V5Mo4Al [P4/mmm]; r²SCAN; interband ε$_{2}$ at 0.5 eV 141; interband ε$_{2}$ at 0.75 eV 93; interband ε$_{2}$ at 1 eV 61; interband ε$_{2}$ at 1.25 eV 49; interband ε$_{2}$ at 1.5 eV 39; interband ε$_{2}$ at 2 eV 27
AuCaIn$_{2}$ [Cmcm]; r²SCAN; interband ε$_{2}$ at 0.5 eV 36; interband ε$_{2}$ at 0.75 eV 38; interband ε$_{2}$ at 1 eV 30; interband ε$_{2}$ at 1.25 eV 27; interband ε$_{2}$ at 1.5 eV 27; interband ε$_{2}$ at 2 eV 21
O-phase AlNbTi$_{2}$; r²SCAN; interband ε$_{2}$ at 0.5 eV 100; interband ε$_{2}$ at 0.75 eV 67; interband ε$_{2}$ at 1 eV 38; interband ε$_{2}$ at 1.25 eV 28; interband ε$_{2}$ at 1.5 eV 27; interband ε$_{2}$ at 2 eV 24
Ni5Cu2Ga [I4/mmm]; r²SCAN; interband ε$_{2}$ at 3 eV 9.3; interband ε$_{2}$ at 5 eV 6.4